DFT results

When Mn5V(PO4)6 (space group P1) is calculated with r2SCAN+U, the ΔHf is -2.35 eV atom⁻¹.
We ran r²SCAN on Ni2CuZn intermetallic (space group P4/mmm) and found that its principal EFG component Vzz at the Ni site is -0.91 ×10²¹ V/m², its asymmetry parameter of the electric field gradient at Ni is 0.79, its unsigned quadrupole coupling constant (QCC) of Ni is 3.58 MHz, its highest NQR transition frequency for Ni is 1.97 MHz, its principal EFG component Vzz at the Cu site is -0.71 ×10²¹ V/m² and its asymmetry parameter of the electric field gradient at Cu is 0.00.
When La2TiS5 (space group Pnma) is calculated with r²SCAN, the average La Bader charge is 1.90 e, the average Ti Bader charge is 1.86 e and the average S Bader charge is -1.13 e.
We ran r2SCAN+rVV10 on the (1-21) surface of Pd4Ag7Au intermetallic (space group P-1) and found that its work function Φ is 4.81 eV.
We ran r2SCAN+rVV10 with HSE06 band edges on Fm-3m CaSe(100) on Pn-3m Cu2O(110) and found that its ΔEv (CaSe relative to Cu2O) is -0.26 eV and its ΔEc (CaSe relative to Cu2O) is 0.64 eV.
We ran r2SCAN+rVV10 on NaTlBr4 (space group P212121) and found that its calculated Eg is 1.99 eV.
When YTi2Al6 intermetallic (space group P6/mmm) is calculated with MS-B86bl, the atomic volume is 17.8 Å³/atom.
When B3AsP2 (space group Cmc21) (gap: HSE06, wavelength: 589, thickness: 500) is calculated with r2SCAN with independent particles and HSE06's gap, where absorption reaches 1 per μm (remark: 1.76 eV above the gap), the photon energy at which the absorption coefficient reaches 1 μm⁻¹ is 3.57 eV.
When Nb2In (space group P21/m) is calculated with HSE (remark: doubtful: the average over energy may be far from the value at the Fermi level itself, and can even change the other way), the density of states N(E) averaged over approximately EF ± 0.4 eV is 0.488 states/eV per atom.
We ran r2SCAN + SOC on AgCrZrS4 (space group Imma) and found that its magnetic anisotropy constant K is 0.024 MJ/m³ and its anisotropy energy E_ani is 0.021 meV per magnetic atom.
We ran r2SCAN+U on Li4GdUO6 (space group C2) and found that its highest spin moment in any atom-centred sphere is 6.84 μB.
We ran r²SCAN on CaAl intermetallic (space group Cmcm) and found that its ε″ (interband, 0.5 eV) is 40, its ε″ (interband, 0.75 eV) is 20, its ε″ (interband, 1 eV) is 20, its ε″ (interband, 1.25 eV) is 29, its ε″ (interband, 1.5 eV) is 26 and its ε″ (interband, 2 eV) is 14.